First-principles data

Mg₁₉BeSe₂₀ (P3m1, No. 156) (gap: G0W0, wavelength: 589, thickness: 500) was studied in G0W0@r2SCAN, where its theoretical band gap by G0W0 to which the spectrum is moved equals 1.69 eV and its theoretical band gap by G0W0 equals 1.69 eV.